First-principles data

| Formula | Space group | Method | Result |
|---|---|---|---|
| Bi2 Pb2 S3 Se2 | P3̄m1 | r2SCAN+rVV10 shifted to the HSE06 gap | calculated absorption edge offset above E_g 0.57 eV; direct optical absorption onset E_onset at 10 μm⁻¹ 1.98 eV; optical absorption coefficient for vertical transitions at a wavelength of 589 nm 13 per μm; ideal PCE at 0.5 μm absorber thickness (direct transitions only) 20.3 % |
| BaCaMgAs2 | Cmc21 | r2SCAN+rVV10 shifted to the HSE06 gap | refractive index along the a axis at 589 nm 3.40; refractive index along the b axis at 589 nm 3.49; refractive index along the c axis at 589 nm 3.31 |
| Al2 N4 Sr3 | Pnna | r2SCAN shifted to the HSE06 gap | long-wavelength refractive index 2.19; electronic contribution to the dielectric constant 4.81; optical constant n at 589 nm 2.28; long-wavelength birefringence 0.014; Δn at 589 nm 0.018; reciprocal dispersive power 17 |
| Cu5Zn | Amm2 | r2SCAN meta-GGA | average partial charge on copper by Bader partitioning -0.04 e; average partial charge on zinc by Bader partitioning 0.19 e |